Simulation summary

DFT-r2SCAN predicts that CaPd2Cu3 intermetallic (space group P6/mmm, #191) has a free-carrier plasma frequency of 5.28 eV, a root-mean-square Fermi velocity of 7.46 ×10⁵ m/s, a λ × ρ0 of 13.7 ×10⁻¹⁶ Ω m², a min. plasma freq. of 5.25 eV, a ħω_p (max) of 5.33 eV and a resistivity × MFP along the best axis of 13.6 ×10⁻¹⁶ Ω m².